Calculated properties

Crystal  Space group  System  Functional  Remark  Result
monoclinic Tl₂CsIF₂  P2₁/m  -  r²SCAN+rVV10  -  E_above_hull 16 meV atom⁻¹; E_coh 3.30 eV per atom; density ρ 6.48 g/cm³; heat of formation with spin-orbit effects included -1.788 eV per atom
Pd2AgTl  P4/mmm  -  r²SCAN  -  calculated fundamental gap including spin–orbit effects 0.00 eV
triclinic KPuS₂O₈  P1̄  -  r²SCAN+U  -  formation enthalpy -2.3 eV per atom
V₃Si deposited on AlGaN₂(0001̄)  -  -  r²SCAN  -  interfacial energy 0.79 J/m2
Mg2ZrRh4Ga  P4/mmm  -  r²SCAN  -  Mg–Rh nearest-neighbor distance 2.65 angstrom; Rh–Ga nearest-neighbor distance 2.65 angstrom; Zr–Rh nearest-neighbor distance 2.73 angstrom
tetragonal Ni₂LaB₂C  I4/mmm  -  PBEsol+DMFT  -  maximum PM-phase persistent d-shell moment 0.066 Bohr magnetons; largest instantaneous d-shell magnetic moment 1.029 Bohr magnetons; QP mass enhancement 1.192
Sr₀.₅Pb₀.₅Hf₀.₇₅Sn₀.₂₅O₃–Ba₀.₅Pb₀.₅ZrO₃ heterointerface, strained to Sr₀.₅Pb₀.₅Hf₀.₇₅Sn₀.₂₅O₃ (001)  -  -  a dielectric-dependent hybrid+SOC  this method failed a lab check: barrier for electrons  conduction band step from Sr₀.₅Pb₀.₅Hf₀.₇₅Sn₀.₂₅O₃ to Ba₀.₅Pb₀.₅ZrO₃ -0.244 eV
rhombohedral NbLi₇O₆  R3  -  r²SCAN  -  specific heat at constant volume at 298 K 1.05 J/g·K
triclinic SnTiCa₂Si₂O₁₀  P1̄  -  r²SCAN  -  volume 12 Å^3/atom
orthorhombic Pt₂PdSrO₆  Cmmm  hole carriers  r²SCAN+SOC  The undoped crystal's own electrons and holes change the coefficient by 10 μV/K or more up to 10¹⁸ per cm³ at 300 K, up to 10²⁰ at 600 K and up to 10²⁰ at 900 K, and the second set's often at heavier doping and lower temperature too. Those values hang on the gap, and on giving electrons and holes the same relaxation time. r2SCAN usually makes a gap too narrow. HSE06 gives these bands a gap of 1.67 eV  (S²σ/τ)_max at T = 300 K 22 ×10¹⁰ W/(m K² s); (S²σ/τ)_max at T = 600 K 41 ×10¹⁰ W/(m K² s); (S²σ/τ)_max at T = 900 K 49 ×10¹⁰ W/(m K² s)
cubic Co₄FeZr  F4̄3m  -  PET-OMat-S (machine-learned potential)  -  bulk modulus B 154 GPa
MgAg4Zn2  I4/mmm  -  r²SCAN  -  (ρλ)_max (worst transport axis) 10.7 ×10⁻¹⁶ Ω m²
Mg4Pd4Pt5  I4/m  -  r²SCAN  -  plasma energy 3.86 eV; RMS Fermi velocity 4.20 ×10⁵ m/s; resistivity–mean free path product (ρλ) 15.1 ×10⁻¹⁶ Ω m²; minimum plasma energy ħω_p 3.74 eV; ωp,max 3.92 eV; product of bulk resistivity and mean free path (ρ0λ) along the optimal axis 14.7 ×10⁻¹⁶ Ω m²
orthorhombic ZrSr₂O₄  Pbam  vacancy on the oxygen sublattice, site 4g at 0.21 0.05 0, in the growth that favours it most  r²SCAN with HSE06 band edges  further charges may be stable  energy of defect formation with the Fermi level at the gap centre -1.43 eV
SrY2O4  Cmcm  Sr on Y's site  r²SCAN with HSE06 band edges  further charges may be stable  emission linewidth at 300 K for electron capture by the 0 charge state 0.60 eV
triclinic C₁₉H₁₄F₃OP  P1̄  -  r²SCAN+rVV10  -  hole mass mh at 22 degrees from [101̄] 6.8 m_e; effective mass of holes at 16° to the b-axis 9.3 m_e; hole mass mh at 5 degrees from [11̄1] 24 m_e